r²SCAN+rVV10 run on SnAg2BaAs (I4mm, No. 107) finished: magnetic moment per atom = 0.0 μB per atom
r²SCAN+rVV10 run on NbSBr (Imm2) finished: largest atomic magnetic moment = 0.40 μB, saturation magnetization = 0.00 T